Ag(O2)F (C2221, #20) by DFT (r2SCAN) -> splitting between the top valence band and the next same-spin band 0.01 eV